We ran r2SCAN on ScAu intermetallic [Cmcm] and found that its electronic density of states at the Fermi level N(EF) is 0.82 per eV per atom. We ran r2SCAN+rVV10 on CaEuTe2 (calcium europium telluride) [R-3m] and found that its electronic density of states at the Fermi level N(EF) is 0.11 per eV per atom. We ran r2SCAN on Rh3Pd intermetallic [P4/mmm] and found that its electronic density of states at the Fermi level N(EF) is 1.44 per eV per atom. When NbPt6In intermetallic [P4/mmm] is calculated with r2SCAN, the electronic density of states at the Fermi level N(EF) is 0.15 per eV per atom. We ran r2SCAN+rVV10 on MnTiTe4 [P2/m] and found that its electronic density of states at the Fermi level N(EF) is 0.43 per eV per atom. When SrInBi intermetallic [Pnma] is calculated with r2SCAN+rVV10, the electronic density of states at the Fermi level N(EF) is 0.16 per eV per atom. When ScPd3Sn2 intermetallic [Cmmm] is calculated with r2SCAN, the electronic density of states at the Fermi level N(EF) is 0.40 per eV per atom. When IrCl4F6 [P21/c] is calculated with r2SCAN+rVV10, the electronic density of states at the Fermi level N(EF) is 0.30 per eV per atom. When WRh3Zn2 intermetallic [P4/mmm] is calculated with r2SCAN, the electronic density of states at the Fermi level N(EF) is 0.55 per eV per atom. We ran r2SCAN on Ca2Rh5SnSi2 [P4/mbm] and found that its electronic density of states at the Fermi level N(EF) is 0.22 per eV per atom. When La2Cu2Si [C2/m] is calculated with r2SCAN, the electronic density of states at the Fermi level N(EF) is 0.70 per eV per atom. When Ba2ScZrS6 (barium scandium zirconium sulfide) [P21/c] is calculated with r2SCAN+rVV10, the electronic density of states at the Fermi level N(EF) is 0.79 per eV per atom. When V2CoRh5 intermetallic [Pbam] is calculated with r2SCAN, the electronic density of states at the Fermi level N(EF) is 0.54 per eV per atom. When Fe7Ni3 intermetallic [C2/m] is calculated with r2SCAN, the electronic density of states at the Fermi level N(EF) is 0.68 per eV per atom. When Pt2Ag3Au3 intermetallic [Immm] is calculated with r2SCAN, the electronic density of states at the Fermi level N(EF) is 0.37 per eV per atom. We ran r2SCAN on Ti12Al3Si (titanium aluminum silicide) [Pmmm] and found that its electronic density of states at the Fermi level N(EF) is 1.02 per eV per atom. We ran r2SCAN+U on Sr7CaMnFe7O24 [R3m] and found that its electronic density of states at the Fermi level N(EF) is 0.12 per eV per atom. We ran r2SCAN+rVV10 on Ba2Sb2Te [I4/mmm] and found that its electronic density of states at the Fermi level N(EF) is 0.17 per eV per atom. When Cr2Rh6Pd [C2/m] is calculated with r2SCAN, the electronic density of states at the Fermi level N(EF) is 0.92 per eV per atom. When Au2AgGa intermetallic [P21/c] is calculated with r2SCAN, the electronic density of states at the Fermi level N(EF) is 0.28 per eV per atom. We ran r2SCAN on Mg2Rh5AuB2 (magnesium rhodium gold boride) [P4/mbm] and found that its electronic density of states at the Fermi level N(EF) is 0.40 per eV per atom. When Mg2Pd9Ag intermetallic [P4/mmm] is calculated with r2SCAN, the electronic density of states at the Fermi level N(EF) is 0.90 per eV per atom. When K3NaU2Se6 [C2/m] is calculated with r2SCAN+rVV10, the electronic density of states at the Fermi level N(EF) is 0.18 per eV per atom. We ran r2SCAN on Cu2Au2Zn7 [C2/m] and found that its electronic density of states at the Fermi level N(EF) is 0.20 per eV per atom.